Computed values

LaPd<sub>3</sub>P<sub>2</sub> (C2/m, no. 12) by r2SCAN meta-GGA -> number of electrons in occupied 5d states per La atom 2.1, occupied La 5d band center relative to the Fermi level -3.13 eV, number of electrons in occupied 4f states per La atom 0.2, occupied La 4f band center relative to the Fermi level -2.23 eV, number of electrons in occupied 4d states per Pd atom 9.2, occupied Pd 4d band center relative to the Fermi level -3.53 eV
LaCoAl<sub>5</sub> (P4/mmm, no. 123) by r2SCAN meta-GGA -> ⟨V<sub>Bader</sub>⟩(La) 21.5 Å3, ⟨V<sub>Bader</sub>⟩(Co) 29.4 Å3, ⟨V<sub>Bader</sub>⟩(Al) 15.7 Å3